Simulation summary

According to r2SCAN with HSE06 band edges, a native Ca interstitial in Ca2(Se2O5)(SeO3) in P-1 (remark: further charges may be stable) has a zero phonon line (hole capture at charge 0) of 2.74 eV, a relaxation energy (hole capture at charge 0) of 1.31 eV, a mean phonon energy (hole capture at charge 0) of 47 meV, a classical barrier to nonradiative capture (hole capture at charge 0) of 0.39 eV, an emission peak if radiative (hole capture at charge 0) of 1.43 eV and an emission width at 300 K (hole capture at charge 0) of 0.69 eV.
According to a dielectric-dependent hybrid + spin-orbit coupling, the SrxPb1−xSnO3 (x = 0.5)–BaxPb1−xSnO3 (x = 0.5) heterointerface (substrate: KTaO3(001)) (remark: this method failed a lab check: barrier for electrons) has an electron barrier from the first layer into the second of -0.585 eV.